Calculated properties

When InMo6Se4S4 (space group P1) is calculated with DFT (r2SCAN), the band centre from the Fermi level (filled shells, Se 4p) is -3.42 eV, the electrons per atom (filled shells, S 3p) is 4.5 and the band centre from the Fermi level (filled shells, S 3p) is -3.89 eV.

When a configurationally random alloy of AlAs0.109Sb0.891 (space group F-43m) is calculated with hybrid DFT (HSE06), the calculated band gap is 1.74 eV.

When Mg3Ir2Ag (space group P4/mmm) is calculated with DFT (r2SCAN), the resistivity from phonons at 300 K (in the basal plane) is 6.197 μΩ cm, the resistivity from phonons at 300 K (along c) is 6.357 μΩ cm, the electron-phonon coupling constant λ is 0.176 and the electrons' mean free path at 300 K is 23.02 nm.

When monolayer WSSe (Se side down) on Fe(100) is calculated with r2SCAN+rVV10, the unrelaxed work of separation is 0.949 J/m², the spacing is 2.51 Å, the work function of the contact is 3.84 eV and the change of vacuum level on adding the sheet is 0.815 eV.

When VPd2 on α-Ga2O3(11-20) is calculated with r2SCAN with HSE06 band edges (remark: this method failed its lab check), the electron barrier is 0.81 eV and the hole barrier is 3.82 eV.

We ran DFT (r2SCAN) on Na3CaB5O10 (space group P-1) and found that its bulk modulus is 49 GPa.

We ran r2SCAN+U on FeO (space group C2/m) and found that its nearest neighbours (Fe–O) is 2.14 Å.

We ran PBE0-1/3 on GaGeTe (space group C2/m) (+0.75% uniaxial strain along [100]) and found that its calculated band gap is 1.72 eV.

We ran r2SCAN + SOC on electrons in LuAuSi (space group P-6m2) (remark: The undoped crystal's own electrons and holes change the coefficient by 10 μV/K or more up to 10²¹ per cm³ at 300 K, up to 10²¹ at 600 K and up to 10²¹ at 900 K, and the second set's often at heavier doping and lower temperature too. Those values hang on the overlap, and on giving electrons and holes the same relaxation time. r2SCAN can close a real gap. HSE06 gives these bands no gap) and found that its Seebeck coefficient at 300 K (doping 1e+18 per cm³) is -11 μV/K, its Seebeck coefficient at 300 K (doping 1e+19 per cm³) is -11 μV/K, its Seebeck coefficient at 300 K (doping 1e+20 per cm³) is -12 μV/K and its Seebeck coefficient at 300 K (doping 1e+21 per cm³) is -18 μV/K.

When YU2O6 (space group Imm2) is calculated with r2SCAN+U, the electron effective mass is 5.00 m_e.

We ran hybrid DFT (HSE06) on BaRhIrO6 (space group P312) and found that its calculated band gap is 0.28 eV.

When vanadium(IV) carbonate (V(CO3)2) (space group P21/c) is calculated with r2SCAN+U, the shear modulus is 30.9 GPa, the Young's modulus is 70.0 GPa, the Poisson ratio is 0.13, the density is 2.89 g/cm³, the hydrostatic bulk modulus is 16.2 GPa and the universal anisotropy index is 11.